At the HSE06 with r2SCAN's spin-orbit shift level, a BiOCl/MgPSe3 van der Waals heterostructure shows a theoretical E_g(bottom layer) of 3.04 eV and a theoretical E_g(top layer) of 3.51 eV. At the DFT-LDA level, Cs4TlCl5 in I4 shows a K_0 of 20 GPa. According to r2SCAN+U, ZnFeCrO4 in Imma has a c-axis hole effective mass of 1.8 m₀, an effective mass of holes in the b direction of 2.0 m₀ and a hole effective mass along the a axis of 2.8 m₀. According to r2SCAN+rVV10 with HSE06 band edges, Se vacancy in CuGaTeSe in Cc (in the growth that favours it most) has a defect formation energy at the valence band maximum (q = +2) of 2.11 eV, a defect formation energy at the valence band maximum (q = 0) of 1.97 eV and a defect formation energy at the valence band maximum (q = -2) of 3.72 eV. At the r2SCAN+U+rVV10 level, Ni(NO3)2 (01-1) in P-1 shows a surface IP of 7.45 eV. At the PET-OMat-S (machine-learned potential) level, MoCo4Ga3 in I4/mmm shows a volume per atom of 12.5 Å^3/atom. At the r²SCAN level, NiAu5Pd2 in C222 shows a mean density of states in a window of roughly ±0.4 eV centred on E_F of 0.796 states/eV per atom, a maximum phonon frequency at Γ (simulation cell) of 192.6 cm^-1 and a ΔH_mix relative to Ni3Pd (I4/mmm) and Au3Pd (I4/mmm) of 61.82 meV atom⁻¹. At the r2SCAN and HSE06 level, EuHCl in P4/nmm shows a high-frequency dielectric constant ε_∞ of 3.96, an ε_ion of 4.71, a n of 1.99, a n_max − n_min of 0.026, a below-bandgap Fresnel reflectance of 0.110 and an optical polarizability of 6.61 Å³ per formula unit.